| compound | space group | theory | remark | result |
|---|---|---|---|---|
| body-centered cubic Ta | - | DFT-LDA | - | unit cell volume (2 atoms) 34.39 Å³ |
| PdNiGaAl | P4mm | SevenNet-l3i5 (machine-learned potential) | doubtful: it relaxed to a cell whose proportions differ from the given one's by over 8% | unit cell volume (Z = 1) 54.49 Å³ |
| Ni6O7 | #2 | r2SCAN meta-GGA | - | unit cell volume (Z = 2) 243.9 Å³ |
| HfZrTi2N4 | #47 | MACE-MPA-0 (machine-learned potential) | - | unit cell volume (8 atoms) 87.57 Å³; volume per atom 10.95 Å³ |
| Li3Pt3H4 | #164 | r2SCAN meta-GGA | - | unit cell volume (10 atoms) 95.50 Å³ |
| Ba2Ag2SbAs | #187 | r²SCAN+rVV10 | - | unit cell volume (6 atoms) 175.6 Å³; volume per atom 29.26 Å³ |
| MoP | P63/mmc | PET-OMAD-S (machine-learned potential) | - | unit cell volume 112.8 Å³; number of formula units Z 4; volume per atom 14.10 Å³ |
| Ir2B3 | #166 | r2SCAN meta-GGA | - | unit cell volume (hexagonal axes, 15 atoms) 153.0 Å³ |
| BeHg2Te3 | #156 | PET-MAD-S 1.6 (machine-learned potential) | - | unit cell volume (Z = 1) 186.5 Å³ |
| NiSe | P63/m | DFT (PBEsol) | - | unit cell volume 249.1 Å³; number of atoms in the cell 12 |
| ThIrSn | #189 | DFT-LDA | - | unit cell volume (Z = 3) 195.1 Å³ |
| CaZnTeO5 | #15 | HSE06 hybrid DFT | - | unit cell volume 420.1 Å³; number of formula units Z 4 |